Computed values

formula, symmetry, functional, result
BSCl, P21/m, HSE06+D3, unit cell volume (6 atoms) 119.6 Å³
Ge₂Ir, Fm-3m, r2SCAN, volume of the unit cell (12 atoms) 207.1 Å³
AuGaSTe, R3m, r²SCAN+D3(BJ), unit cell volume (hexagonal axes) 291.2 Å³; number of formula units Z 3; volume per atom 24.27 Å³
CdI₆Sn₂, C2/m, r²SCAN+rVV10, cell volume V (18 atoms) 655.9 Å³
AlB2Sb3, P-6m2, PBE+D3(BJ), volume of the conventional unit cell (Z = 2) 261.7 Å³; volume per atom 21.81 Å³
Cd₃Te₄Zn, P-43m, Stillinger-Weber (force field), unit cell volume 260.1 Å³; number of formula units Z 1
Cs₃H₅Mg, I4/mcm, r2SCAN, unit-cell volume 885.6 Å³; number of atoms in the cell 36
Hg₃Pb₄S₃Se₄, R3m, SevenNet-0 (machine-learned potential), "unit cell volume (hexagonal axes, Z = 3) 1151 Å³"
luzonite-type Ga₃InP₄, P-43m, SG4, volume of the unit cell 169.6 Å³; number of formula units Z 1
CoCN₂ (cobalt cyanamide), P6₃/mmc, PBEsol, conventional cell volume (8 atoms) 68.40 Å³; volume per atom 8.549 Å³
AsCo₃P₂Sc₆, C2, vdW-DF3-opt2, cell volume V (24 atoms) 395.0 Å³
CInOY, P6₃mc, r2SCAN, volume of the unit cell 125.4 Å³; number of formula units Z 2